When monoclinic Sr₄Sn₅Si₂ (#10) is calculated with r²SCAN (remark: metallic, and in good metals electrons carry most of the heat), the ratio of bulk modulus to shear modulus is 1.48, the speed of longitudinal sound waves is 3.86 km/s, the shear wave velocity is 2.30 km/s, the average speed of sound is 2.55 km/s, the T_Debye is 244 K and the glass limit of κ_lat is 0.49 W/m·K.

We ran r²SCAN on triclinic KH₂C₁₀O₈S₄ (#2) (remark: metallic, and in good metals electrons carry most of the heat) and found that its ratio of bulk modulus to shear modulus is 2.22, its speed of longitudinal sound waves is 3.48 km/s, its shear wave velocity is 1.84 km/s, its average speed of sound is 2.06 km/s, its T_Debye is 256 K and its glass limit of κ_lat is 0.69 W/m·K.

When tetragonal Ni₉InSn₂ (#123) is calculated with r²SCAN (remark: metallic, and in good metals electrons carry most of the heat), the ratio of bulk modulus to shear modulus is 2.14, the speed of longitudinal sound waves is 5.50 km/s, the shear wave velocity is 2.95 km/s, the average speed of sound is 3.30 km/s, the T_Debye is 422 K and the glass limit of κ_lat is 1.2 W/m·K.

We ran r²SCAN on Ca2Pd3CuAs4 (P-4m2) (remark: metallic, and in good metals electrons carry most of the heat) and found that its ratio of bulk modulus to shear modulus is 4.36, its speed of longitudinal sound waves is 4.35 km/s, its shear wave velocity is 1.82 km/s, its average speed of sound is 2.06 km/s, its T_Debye is 231 K and its glass limit of κ_lat is 0.63 W/m·K.

We ran r²SCAN on Fe2NiB (I-4) (remark: metallic, and in good metals electrons carry most of the heat) and found that its ratio of bulk modulus to shear modulus is 2.27, its speed of longitudinal sound waves is 6.64 km/s, its shear wave velocity is 3.50 km/s, its average speed of sound is 3.91 km/s, its T_Debye is 547 K and its glass limit of κ_lat is 1.7 W/m·K.

When tetragonal LiYCr₂O₈ (#119) is calculated with r²SCAN, the ratio of bulk modulus to shear modulus is 2.64, the speed of longitudinal sound waves is 6.01 km/s, the shear wave velocity is 3.02 km/s, the average speed of sound is 3.38 km/s, the T_Debye is 432 K and the glass limit of κ_lat is 1.2 W/m·K.

We ran r2SCAN+rVV10 on rhombohedral Ba₄ZrSe₆ (#167) and found that its ratio of bulk modulus to shear modulus is 1.68, its speed of longitudinal sound waves is 3.81 km/s, its shear wave velocity is 2.19 km/s, its average speed of sound is 2.44 km/s, its T_Debye is 229 K and its glass limit of κ_lat is 0.46 W/m·K.

When monoclinic PdSe₂ is calculated with r²SCAN, the ratio of bulk modulus to shear modulus is 1.71, the speed of longitudinal sound waves is 3.70 km/s, the shear wave velocity is 2.13 km/s, the average speed of sound is 2.36 km/s, the T_Debye is 255 K and the glass limit of κ_lat is 0.58 W/m·K.